Simulation summary

When BiCsO$_{2}$ (C2/c) (300 K) is calculated with r²SCAN, the median mean free path (MFP) of heat-conducting phonons is 13 nm, the median group speed of heat-conducting phonon modes is 1.6 km s⁻¹ and the median lifetime of the phonons responsible for heat conduction is 9.0 ps.